Simulation summary

Task: estimate the GGA-PBE result for BaCaIrH₇ in P3m1.
Answer: cell volume V 127.0 Å³ and number of atoms in the cell 10

Q: What does GGA-PBEsol give for TaNbW2O8 in Cmm2?
A: The cell volume V is 273.8 Å³ and the number of formula units Z is 2.

Task: estimate the r²SCAN result for CaLa₂Th(BO₃)₄ in P-1.
Answer: cell volume V 480.8 Å³, number of atoms in the cell 40 and volume per atom 12.02 Å³

Q: What does PET-OMat-S (machine-learned potential) give for WMo3N2 in C2/m?
A: The cell volume V is 294.1 Å³ and the number of formula units Z is 4.

Task: estimate the rigid-ion Morse (force field) result for ZnSnO₃ (zinc metastannate) in Amm2.
Answer: cell volume V (Z = 2) 165.8 Å³ and volume per atom 16.58 Å³

Task: estimate the r²SCAN result for diopside-type CaMgGe₂O₆.
Answer: cell volume V 474.8 Å³ and number of atoms in the cell 40

Q: What does PET-OMat-S+D3(BJ) (machine-learned potential) give for half-Heusler ScAuSn in F-43m?
A: The cell volume V is 265.8 Å³ and the number of formula units Z is 4.

Task: estimate the r²SCAN result for VBe₂C₂ in P-3m1.
Answer: cell volume V 38.25 Å³ and number of formula units Z 1

Q: What does r2SCAN+rVV10 give for NaYCl₄ in P-1?
A: The cell volume V is 292.7 Å³ and the number of atoms in the cell is 12.

Q: What does vdW-DF-cx give for Mo2Al in P63/mmc?
A: The cell volume V (6 atoms) is 90.57 Å³ and the volume per atom is 15.09 Å³.

Q: What does LDA give for MgYCu₂ in Fm-3m?
A: The cell volume V (Z = 4) is 270.8 Å³.

Q: What does HSE give for ordered Si₀.₇₅Ge₀.₂₅ in C2/m?
A: The cell volume V is 331.6 Å³, the number of atoms in the cell is 16 and the volume per atom is 20.72 Å³.

Task: estimate the r²SCAN result for antiperovskite Ti₃TlC.
Answer: cell volume V 76.35 Å³ and number of formula units Z 1

Q: What does r2SCAN+rVV10 give for L12 trinickel silicide?
A: The cell volume V (Z = 1) is 41.24 Å³.

Task: estimate the r2SCAN0 result for gamma-indium monoselenide in R3m.
Answer: cell volume V (hexagonal axes) 364.2 Å³ and number of atoms in the cell 12

Task: estimate the r²SCAN result for Sc₄Pt₂Zn in R-3m.
Answer: cell volume V (hexagonal axes, 21 atoms) 412.9 Å³

Q: What does TM give for La₂ZnPtO₆ in P2₁/c?
A: The cell volume V (Z = 2) is 253.0 Å³.

Q: What does PET-OMat-S (machine-learned potential) give for CaAs in P-62m?
A: The cell volume V is 322.5 Å³, the number of formula units Z is 6 and the volume per atom is 26.87 Å³.

Task: estimate the HSE result for Zr4Cu4Si3Ge in Pm.
Answer: cell volume V 188.0 Å³ and number of formula units Z 1

Q: What does r²SCAN give for SrTiIrAl in F-43m?
A: The cell volume V is 291.0 Å³ and the number of atoms in the cell is 16.

Q: What does r²SCAN give for In₂AlSb₃ in C222₁?
A: The cell volume V (Z = 4) is 795.8 Å³ and the volume per atom is 33.16 Å³.

Task: estimate the r2SCAN+SOC result for Y₃PdIn₅ in P-62m.
Answer: cell volume V (Z = 1) 215.9 Å³

Q: What does GGA-PBEsol give for Zr3AlC in Cmcm?
A: The cell volume V is 353.8 Å³ and the number of atoms in the cell is 20.

Q: What does HSE give for Ti₂Ni₃Pd₃ in C222?
A: The cell volume V (Z = 2) is 211.2 Å³.

Q: What does rev-vdW-DF2 give for WRuCu₂ in Amm2?
A: The cell volume V is 212.0 Å³ and the number of formula units Z is 4.

Q: What does GGA-PBEsol give for Tl₃GeF₇ in P4/mbm?
A: The cell volume V (22 atoms) is 373.7 Å³ and the volume per atom is 16.99 Å³.

Q: What does GFN1-xTB (tight binding) give for CoNi₃Si₄ in Pm (remark: doubtful: it relaxed to a cell whose proportions differ from the given one's by over 8%)?
A: The cell volume V (8 atoms) is 106.4 Å³ and the volume per atom is 13.29 Å³.

Q: What does r²SCAN give for Li₂CeSc₂Se₆ in C2/m?
A: The cell volume V (Z = 2) is 522.9 Å³.

Q: What does r²SCAN give for Yb₂Al₄₇B₉₈ in P6/m?
A: The cell volume V (Z = 1) is 1261 Å³.

Q: What does r²SCAN give for Al₃As₂Sb in P3m1?
A: The cell volume V (6 atoms) is 150.0 Å³.

Q: What does vdW-DF-cx give for NaLiNbO2 in P3m1?
A: The cell volume V is 63.70 Å³ and the number of formula units Z is 1.

Q: What does BEEF-vdW give for HfZr₃N in Pm-3m?
A: The cell volume V (Z = 1) is 94.70 Å³ and the volume per atom is 18.94 Å³.